First-principles data

We ran PBEsol+DMFT on intermetallic Co2Al3 [I4/mmm] (under 1.5 GPa pressure) and found that its electronic specific heat coefficient C_el/T is 18.675 mJ/(mol K²).